Computed values

compound, space group, theory, result
C12H12Cl2CuN4O10, P-1, r2SCAN+rVV10, "copper 3d occupation number per atom 9.2; copper 3d band centre (filled states only, valence band top at zero) -2.05 eV; carbon 2p occupation number per atom 2.6; carbon 2p band centre (filled states only, valence band top at zero) -5.31 eV; oxygen 2p occupation number per atom 4.7; oxygen 2p band centre (filled states only, valence band top at zero) -3.60 eV"
(10-2)-oriented InAs3O9 surface, P-1, r2SCAN, E_vac − E_VBM 8.53 eV